| formula | space group | system | method | average surface formation energy [J/m^2] | azimuthally averaged mean surface stress (tensile > 0) [N/m] |
|---|---|---|---|---|---|
| RuNb3S6 (10-10) | P6_322, #182 | outermost layer Nb2S4, subsurface RuNb2S4 and, on the other side, outermost layer RuNb2S4, subsurface RuNb2S4 | r2SCAN meta-GGA | 1.58 | 0.1 |
| copper palladium nitride (110) | Pm-3m, #221 | outermost layer PdCuN, subsurface 2 Cu and, on the other side, outermost layer 2 Cu, subsurface PdCuN | r2SCAN meta-GGA | 1.67 | 1.5 |
| CaNiSi2 | Cmcm | (010) surface, ending in half a plane of Ca over Ni and, on the other side, ending in half a plane of Ca over Si | r2SCAN meta-GGA | 1.47 | 0.5 |
| Ti3WB4 | Pm | (100) surface, ending in TiB over Ti and, on the other side, ending in B over Ti and W | r2SCAN meta-GGA | 3.24 | 1.3 |
| YMgAu4 | C2/m | (001) surface, ending in Mg over Au and, on the other side, ending in Au over Au and Y | r2SCAN meta-GGA | 1.06 | 0.4 |
| P2Se2O9 (130) | Cc, #9 | outermost layer 2 O, subsurface O and PO and, on the other side, outermost layer O, subsurface 2 O | r2SCAN meta-GGA | 0.39 | 0.2 |
| Zr5Sn3B (0001) | P6_3/mcm, #193 | outermost layer Zr3Sn3, subsurface Zr2B and, on the other side, outermost layer Zr2B, subsurface Zr3Sn3 | r2SCAN meta-GGA | 1.71 | 0.9 |
| Cu3GaV4O14 (01-1) | P1, #1 | outermost layer 3 O, subsurface Cu, O and Ga and, on the other side, outermost layer 3 O, subsurface Cu, O and Cu | r²SCAN+U | 0.48 | 1.4 |
| Ti4CrSi3 (110) | I4/mcm, #140 | outermost layer half a plane of Ti, subsurface Si and, on the other side, outermost layer half a plane of Ti, subsurface Cr2Si2 | r2SCAN meta-GGA | 2.40 | 1.0 |
| Y2Ru3Ir (10-11) | P6_3/mmc, #194 | outermost layer Ir, subsurface YRu and, on the other side, outermost layer YRu, subsurface Y | r2SCAN meta-GGA | 2.11 | 2.6 |
| Mn4As3 (20-1) | C2/m, #12 | outermost layer Mn, subsurface MnAs and, on the other side, outermost layer Mn, subsurface As | r2SCAN meta-GGA | 0.79 | 0.8 |
| LaNiBi | F-43m | (111) surface, ending in Bi over Ni and, on the other side, ending in La over Ni | r2SCAN meta-GGA | 1.35 | 1.3 |